{"formula": "YAl3 (yttrium trialuminide)", "sg": "P6_3/mmc", "xc": "r2SCAN", "unscreened plasma frequency [eV]": 4.47, "Fermi-surface rms average of vF [×10⁵ m/s]": 7.72, "ρλ [×10⁻¹⁶ Ω m²]": 20.4, "smallest intraband plasma frequency [eV]": 4.20, "maximum Drude plasma frequency [eV]": 4.97, "resistivity–mean free path product along the best axis [×10⁻¹⁶ Ω m²]": 18.0}
{"formula": "SnPtS2Se2", "case": "neutral S on the Se site (next to 1 Pt and 2 Sn) in a sheet, 36-atom simulation cell, with respect to the elemental phases", "xc": "HSE06", "defect formation energy [eV]": -0.1}
{"formula": "MoRh2Pt6", "sg": "P4_2/mnm", "xc": "r2SCAN", "average Bader charge of Mo [e]": 1.31, "average Bader charge of Rh [e]": 0.08, "average Bader charge of Pt [e]": -0.24}
{"formula": "Cs2TiI4", "sg": "Fmmm", "xc": "HSE06", "computed Eg (direct) [eV]": 2.67, "computed Eg (with SOC) [eV]": 2.52}
{"formula": "Ba4RuIr2O10", "sg": "Cmc2_1", "xc": "r2SCAN", "hole effective mass along the a axis [mₑ]": 2.5, "effective mass of holes in the c direction [mₑ]": 2.5, "mh* along b [mₑ]": 19}
{"formula": "HgGa4P4Se", "sg": "R3m", "xc": "HSE06+SOC", "intrinsic σ/τ at 900 K [×10¹⁸ per Ω m s]": 0.00032}
{"formula": "HfTa4MoSi4", "sg": "P4/m", "xc": "MACE-MPA-0 (machine-learned potential)", "elastic stiffness constant C44 [GPa]": 158.4, "Poisson's ratio (Voigt–Reuss–Hill average)": 0.269, "speed of sound (longitudinal, polycrystalline) [km s⁻¹]": 5.633, "isotropic aggregate VS [km s⁻¹]": 3.166, "θD from the mean sound velocity [K]": 421.3}
{"formula": "ThP7 (thorium heptaphosphide)", "sg": "P2_12_12_1", "xc": "r2SCAN", "unscreened plasma frequency [eV]": 2.97, "Fermi-surface rms average of vF [×10⁵ m/s]": 7.64, "ρλ [×10⁻¹⁶ Ω m²]": 44.5, "smallest intraband plasma frequency [eV]": 0.92, "maximum Drude plasma frequency [eV]": 4.76, "resistivity–mean free path product along the best axis [×10⁻¹⁶ Ω m²]": 18.9}